First-principles data

GaAl3N4 (Cm)
functional: r2SCAN
remark: signs depend on the cell's orientation
Pockels coefficient r53: 0.36 pm/V
Pockels coefficient r23: -0.14 pm/V
Pockels coefficient r31: 0.13 pm/V
Pockels coefficient r42: -0.06 pm/V

Mg2TeSe (Cm)
functional: r2SCAN and r2SCAN+rVV10
remark: signs depend on the cell's orientation
Pockels coefficient r62: 0.26 pm/V
Pockels coefficient r51: -0.26 pm/V
Pockels coefficient r33: -0.19 pm/V
Pockels coefficient r13: -0.18 pm/V

orthorhombic Bi₂Rh₂NbY (Pmn2₁)
functional: r2SCAN
remark: signs depend on the cell's orientation
Pockels coefficient r51: -1.13 pm/V
Pockels coefficient r13: -1.12 pm/V
Pockels coefficient r42: 1.02 pm/V
Pockels coefficient r23: 0.98 pm/V
Pockels coefficient r33: 0.27 pm/V

orthorhombic Zn₄CdSe₄S (Imm2)
functional: r2SCAN
remark: signs depend on the cell's orientation
Pockels coefficient r42: -2.68 pm/V
Pockels coefficient r51: 2.67 pm/V
Pockels coefficient r13: 2.61 pm/V
Pockels coefficient r23: -2.60 pm/V
Pockels coefficient r33: -0.01 pm/V

chalcopyrite lithium indium telluride (I4̄2d)
functional: r2SCAN and r2SCAN+rVV10
remark: signs depend on the cell's orientation
Pockels coefficient r63: -6.01 pm/V
Pockels coefficient r41: -4.76 pm/V

trigonal Zn₂Sr₂O₂SeS (P3m1)
functional: r2SCAN
remark: signs depend on the cell's orientation
Pockels coefficient r33: -2.86 pm/V
Pockels coefficient r51: -0.41 pm/V
Pockels coefficient r13: -0.37 pm/V
Pockels coefficient r22: 0.08 pm/V

tetragonal Zn₂CdMg₂S₅ (I4̄m2)
functional: r2SCAN
remark: signs depend on the cell's orientation
Pockels coefficient r51: 1.38 pm/V
Pockels coefficient r13: 1.35 pm/V

orthorhombic GaLaOS₂ (Pca2₁)
functional: r2SCAN
remark: signs depend on the cell's orientation
Pockels coefficient r33: 1.18 pm/V
Pockels coefficient r42: -1.05 pm/V
Pockels coefficient r23: -0.84 pm/V
Pockels coefficient r13: -0.46 pm/V
Pockels coefficient r51: -0.39 pm/V